Calculated properties

According to HSE06, a complex of an oxygen-on-arsenic substitution and a gallium vacancy in zinc-blende gallium(III) arsenide (F4̄3m) has a (0/-) level relative to the valence band maximum of 0.27 eV, a (0/-) level's depth below the conduction band minimum of 1.08 eV, a (-/2-) level relative to the valence band maximum of 0.46 eV and a (-/2-) level's depth below the conduction band minimum of 0.88 eV.